crystal & space group & case & method & remark & Monte Carlo electron mobility along the field [cm² V⁻¹ s⁻¹] \\
\hline
cubic ZnIn2S4 & Fd-3m & bands: hse06, direction: fastest, kelvin: 300, field: 100, length: 50 & ensemble Monte Carlo (on r2SCAN's valleys corrected by HSE06) & - & 560 \\
MgGa2S4 & R-3m & bands: hse06, direction: fastest, kelvin: 300, field: 100, length: 50, height: 0.25 & ensemble Monte Carlo (on r2SCAN's valleys corrected by HSE06, with an input set by hand) & with an input chosen by hand & 360 \\